First-principles data

Cs2SiO2(OH)2 (C2/c, monoclinic) by r2SCAN → conventional cell volume (Z = 4) 599.8 Å³, volume per atom 16.66 Å³
ordered Sn0.5Ge0.5Se2 (P2/m, monoclinic) by LDA → unit-cell volume 138.6 Å³, number of atoms in the cell 6
SrAl3Ga (Cmme) by PBE → volume of the unit cell 446.5 Å³, number of formula units Z 4
V5Ge3 (I4/mcm) by PET-OMAD-S (machine-learned potential) → unit cell volume (32 atoms) 428.0 Å³
NbTa3Co8 (P3m1, trigonal) by MACE-MPA-0 (machine-learned potential) → volume of the unit cell 153.4 Å³, number of formula units Z 1
SnHg4Se2Te3 (R3m, rhombohedral) by PET-MAD-S 1.6 (machine-learned potential) → volume of the conventional unit cell (hexagonal axes, 30 atoms) 815.9 Å³
AgCoF3 (C2/m) by r²SCAN+U → unit cell volume 267.2 Å³, number of atoms in the cell 20
SrCaSCl2 (P2/m, monoclinic) by HSE06+D3(BJ) → volume of the conventional unit cell (Z = 2) 265.1 Å³
Nb11Mo (Immm) by HSE06 → cell volume V (24 atoms) 422.7 Å³
Ruddlesden–Popper Li2SrTa2O7 (I4/mmm, tetragonal) by MACE-MPA-0+D3(BJ) (machine-learned potential) → unit-cell volume 288.6 Å³, number of formula units Z 2
TbRhPb (P-62m) by r2SCAN → cell volume 196.6 Å³, number of atoms in the cell 9
KLiPuCl5 (C2/c, monoclinic) by r²SCAN+U → unit-cell volume (Z = 4) 973.4 Å³
Ba2HgO (Cmme, orthorhombic) by PBE → unit cell volume (16 atoms) 591.2 Å³, volume per atom 36.95 Å³
Sn2SiTe6 (P-31m, trigonal) by r²SCAN+rVV10 → unit cell volume (18 atoms) 564.3 Å³
copper(I) telluride (P43212, tetragonal) by HSE06 (remark: doubtful: it relaxed to a cell whose proportions differ from the given one's by over 8%) → conventional cell volume (Z = 4) 242.3 Å³
BaNb3O6 (P4/mmm, tetragonal) by r2SCAN → cell volume (Z = 2) 274.6 Å³, volume per atom 13.73 Å³
Li2BaSnO4 (I-42m, tetragonal) by MACE-MPA-0+D3(BJ) (machine-learned potential) → unit cell volume 224.8 Å³, number of atoms in the cell 16
TbPtIn (P-62m, hexagonal) by r2SCAN → unit cell volume (Z = 3) 195.3 Å³
Bi3SbS2Te4 (R3m, rhombohedral) by HSE06+D3 → volume of the unit cell (hexagonal axes) 928.8 Å³, number of atoms in the cell 30
C9H11CdClN6O (P-1, triclinic) by r²SCAN+rVV10 → unit cell volume 625.2 Å³, number of formula units Z 2
TaNbN2Cl2 (Pmm2, orthorhombic) by r²SCAN+rVV10 → unit cell volume (6 atoms) 104.3 Å³, volume per atom 17.39 Å³
C20H26Cl6N6O4Pu (P-1, triclinic) by r²SCAN+rVV10 → volume of the conventional unit cell 682.3 Å³, number of formula units Z 1
TiMo5Ge2 (P-4m2) by PBEsol → cell volume V 118.1 Å³, number of formula units Z 1, volume per atom 14.76 Å³
AuZn (P63/mmc, hexagonal) by PBE → conventional cell volume 76.81 Å³, number of formula units Z 2
C6H10Cl4N4Pd (P-1) by rVV10 → unit cell volume (Z = 1) 309.2 Å³
K2TeBr2F4 (I4/mmm) by r2SCAN → unit cell volume (18 atoms) 449.6 Å³
InB4P4Sb (Imm2) by PBEsol → unit-cell volume 299.2 Å³, number of atoms in the cell 20
Bi3SbS6 (P21/m, monoclinic) by r²SCAN+rVV10 → unit cell volume 498.6 Å³, number of atoms in the cell 20
Ga4AlSbAs4 (Cm, monoclinic) by PBE → unit cell volume 500.2 Å³, number of atoms in the cell 20
magnesium metasilicate (C2/m, monoclinic) by PBEsol → cell volume V 200.5 Å³, number of atoms in the cell 20
BeGeSb2 (I-42d, tetragonal) by r2SCAN → cell volume (Z = 4) 406.1 Å³
Sc4RuPd2Zn (R-3m) by PET-OMat-S (machine-learned potential) → volume of the conventional unit cell (hexagonal axes, 24 atoms) 429.8 Å³